DFT results

compound; space group; functional; result
intermetallic Mo2Co3Rh3; Pm; DFT-r2SCAN; "elastic tensor component C44 102 GPa; elastic tensor component C55 107 GPa; elastic tensor component C66 107 GPa; elastic tensor component C15 4.1 GPa; elastic tensor component C25 12.6 GPa; elastic tensor component C35 -17.3 GPa"
As1 La4 S2 Si1; P2/m; r2SCAN+rVV10; "elastic tensor component C11 122 GPa; elastic tensor component C12 39.4 GPa; elastic tensor component C13 51.8 GPa; elastic tensor component C22 129 GPa; elastic tensor component C23 54.7 GPa; elastic tensor component C33 115 GPa"